Simulation summary

Formula  Symmetry  Functional  Net moment [μB/atom]
orthorhombic HOF  P2_12_12_1  r2SCAN+rVV10  0.00